Simulation summary

We ran r2SCAN meta-GGA on Al<sub>16</sub>Rh<sub>7</sub>Li<sub>6</sub> (Fm-3m) and found that its a* − b* is 0.00.